{"compound": "Al2CrF9", "space_group": "P-3m1", "method": "hybrid DFT (HSE06)", "calculated bandgap [eV]": 5.77}
{"compound": "Ga2Ba3N4", "space_group": "Pnna", "method": "hybrid DFT (HSE06)", "calculated bandgap [eV]": 2.63}
{"compound": "GaCoRuNb", "space_group": "F-43m", "system": "at the lattice parameters of NbRuCoAl", "method": "AM05+SOC", "calculated bandgap [eV]": 0.00}
{"compound": "TiCaGeO5", "space_group": "C2/c", "method": "GW (G₀W₀@r2SCAN)", "calculated bandgap [eV]": 5.01}
{"compound": "Cu3AsTe2Se2", "space_group": "C2", "method": "hybrid DFT (HSE06)", "remark": "doubtful", "calculated bandgap [eV]": 0.26}
{"compound": "CuHf3", "space_group": "P4/mmm", "system": "(110) face, 8.8 Å thick", "method": "DFT (PBEsol)", "calculated bandgap [eV]": 0.00}
{"compound": "Na3CeI4Br2", "space_group": "C2", "method": "hybrid DFT (HSE06)", "calculated bandgap [eV]": 4.28}
{"compound": "LaAgCu", "system": "(110) film, about 8 Å thick (on the ordered crystal's own axes), with Sc for the outermost La", "method": "HISS", "calculated bandgap [eV]": 0.00}
{"compound": "LaCaON", "space_group": "Pmma", "method": "hybrid DFT (HSE06)", "calculated bandgap [eV]": 2.32}
{"compound": "K2EuGeSe5", "space_group": "P21/c", "system": "on the r2SCAN+rVV10 structure", "method": "PBE0", "calculated bandgap [eV]": 2.34, "measured": "band gap 1.84 eV (monoclinic)"}
{"compound": "C4H6N4O4", "space_group": "P-1", "method": "hybrid DFT (HSE06)", "calculated bandgap [eV]": 2.92}
{"compound": "Ag3AsSe4", "space_group": "Pmn21", "method": "hybrid DFT (HSE06)", "calculated bandgap [eV]": 0.92}
{"compound": "In4CuNi", "system": "(101)-oriented film, film thickness ~7 Å, {111}-oriented with respect to the parent cubic axes", "method": "hybrid DFT (HSE06)", "calculated bandgap [eV]": 0.00}
{"compound": "UNCl", "space_group": "P4/nmm", "system": "+3% uniaxial strain along [001]", "method": "hybrid DFT (HSE06)", "remark": "doubtful", "calculated bandgap [eV]": 0.60}
{"compound": "GaKSb", "space_group": "Pmmn", "method": "hybrid DFT (HSE06)", "calculated bandgap [eV]": 0.00}
{"compound": "AlIn4As5", "space_group": "R3m", "method": "hybrid DFT (HSE06)", "calculated bandgap [eV]": 0.75}